BFMg2O3 (space group Pnma, no. 62), valence-band holes by r²SCAN + SOC (remark: The holes are so heavy that they may hop rather than move in bands, which the calculation assumes) → Seebeck coefficient at 300 K (doping 1e+18 per cm³) 822 μV/K, Seebeck coefficient at 300 K (doping 1e+19 per cm³) 624 μV/K, Seebeck coefficient at 300 K (doping 1e+20 per cm³) 425 μV/K, Seebeck coefficient at 300 K (doping 1e+21 per cm³) 225 μV/K
a-Se-As (21 at.% As, balance Se) by a learned potential → density 4.172 g/cm³, number density 32.158 atoms/nm³, mean coordination 2.212
Bi3O12SbW2 (space group P1, no. 1) by DFT-r2SCAN → formation energy -1.83 eV/atom
BaIn4Te7 (space group Pmn21, no. 31) by r²SCAN+rVV10 → distance to the next valence band 0.00 eV
CsF6FeIn (space group C2, no. 5) by r²SCAN+U → energy above hull 28 meV/atom, density 3.91 g/cm³
InRe5 (space group Cmmm, no. 65) by DFT-HSE06 (remark: doubtful: it includes the strain energy of another functional's geometry) → formation energy 0.36 eV/atom
Cl6CrIn2Li (space group Fm-3m, no. 225) by r²SCAN+U → highest NQR line (Cl) 11.6 MHz
Ag2S4SiSn (space group Pmn21, no. 31) by DFT-r2SCAN → theoretical least direct gap slope with log volume 2.16 eV, hydrostatic bulk modulus 42.9 GPa
NaVCl2F4 (space group C2/m) by DFT-r2SCAN → electron mass (at 4° from the normal to the bc plane) 2.9 m_e, electron mass (along b) 12 m_e, electron mass (at 4° from c) 13 m_e
Bi2FeCrO6 (space group R3) by r²SCAN+U → magnetic moment 0.20 μB/atom
TeO2 (space group P-1), (100) surface, ending in TeO over O, from the bulk band edges by r²SCAN+rVV10 → surface ionization energy 5.88 eV
Be3Se4Zn (space group P-43m, no. 215), Li incorporated on the Zn sublattice, at the defect's most favorable μ limit by r²SCAN with HSE06 band edges (remark: further charges may be stable) → formation energy with Fermi level in mid gap -0.29 eV